CsSn (C2/c, #15)
functional: HSE06 hybrid DFT
calculated band gap: 1.48 eV

InP, +2.4% uniaxial strain along [110]
functional: TPSS
CBM effective mass: 0.04 m_e
lab value: unstrained InP (zincblende, F-43m): electron mass 0.08 m_e (298 K)